DFT results

Formula  Symmetry  Functional  Result
tetragonal K2MgH4  I4/mmm  r²SCAN  unit cell volume (Z = 2) 217.4 Å³
spinel nickel germanate  -  r²SCAN+U  unit cell volume 559.4 Å³; number of atoms in the cell 56; volume per atom 9.990 Å³
triclinic Hg3SO4  P-1  r²SCAN+D4  unit cell volume (16 atoms) 287.2 Å³
monoclinic Ti3VMo  P2_1/m  r²SCAN  unit cell volume 161.9 Å³; number of formula units Z 2